Task: estimate the HSE06 result for LuRhAu2 [P4/mmm] (on the lattice of ScRhAu2).
Answer: lowest optical phonon at the zone centre (negative if imaginary) 109.3 cm⁻¹

Task: estimate the r2SCAN result for a (001)-oriented surface of intermetallic CaLaPdAu [Amm2, #38] (top layer La, then Pd and, on the other side, top layer Ca, then Au).
Answer: mean surface energy 0.70 J/m² and mean tensile surface stress averaged over directions 1.0 N/m

Q: What does r2SCAN+U give for a neutral O vacancy in Ba3NiO4 [R-3] (site 18f at 0.0 0.77 0.25, O-rich)?
A: The change of net moment is 2 μB.

Q: What does PBEsol give for InGaSb2 [P3m1]?
A: The elastic constant C44 is 19.58 GPa, the Poisson's ratio (Hill average) is 0.279, the longitudinal speed of sound in a polycrystal is 3.718 km/s, the transverse speed of sound in a polycrystal is 2.059 km/s and the elastic Debye temperature is 216.1 K.

Q: What does r2SCAN with spin–orbit coupling give for cesium thallium chloride (CsTlCl<sub>2</sub>) [R-3m, #166]?
A: The valence spin splitting is 0.00 meV, the valence spin splitting coefficient α is 0.00 eV Å, the conduction spin splitting is 0.00 meV and the conduction spin splitting coefficient α is 0.00 eV Å.

Task: estimate the r2SCAN result for Sr7Ir4O15 [P21].
Answer: electron density of states mass 2.1 m_e, effective density of conduction states at 300 K 7.8e+19 per cm³, distance to the next conduction band 0.19 eV, hole mass 8.6 m_e, hole density of states mass 10 m_e and effective density of valence states at 300 K 8.3e+20 per cm³

Q: What does LDA give for indium manganese gallium fluoride (InMnGaF<sub>6</sub>) [P312, #149]?
A: The shear modulus (Hill average) is 11.87 GPa, the Young's modulus (Hill average) is 32.74 GPa, the elastic constant C11 is 88.79 GPa, the elastic constant C12 is 63.53 GPa, the elastic constant C13 is 33.40 GPa and the elastic constant C33 is 37.43 GPa.

Q: What does r2SCAN give for thulium nickel boride (TmNiB<sub>4</sub>) [Pbam, #55]?
A: The absorption of a small sphere in water (400 to 700 nm) is 15 μm²/μm³ and the absorption of a small sphere in water (700 to 1350 nm) is 8.6 μm²/μm³.

Task: estimate the WC result for iron scandium nitride (FeSc<sub>3</sub>N) [Pm-3m, #221] (remark: doubtful: it includes the strain energy of another functional's geometry).
Answer: formation energy -0.80 eV per atom

Task: estimate the r2SCAN+rVV10 with HSE06 band edges result for the trigonal HfSe<sub>2</sub>(0001)/trigonal La<sub>2</sub>O<sub>3</sub>(0001) heterojunction.
Answer: valence offset (film less substrate) 0.0205 eV and conduction offset (film less substrate) -4.25 eV

Q: What does r2SCAN give for a crystalline Cu<sub>3</sub>Pt gate on HfO<sub>2</sub>, interfacial oxygen 4.5 nm⁻² (remark: a learned potential made the glass; this method failed its lab check)?
A: The effective work function is 5.889 eV.

Q: What does r2SCAN give for CaB<sub>2</sub>C<sub>6</sub> [Fmm2, #42]?
A: The mean longitudinal polar phonon is 40 meV.